Ca₃V₂O₈ (No. 5) by PET-OMAD-S (machine-learned potential) (remark: doubtful) => atomic volume 12.8 Å³ per atom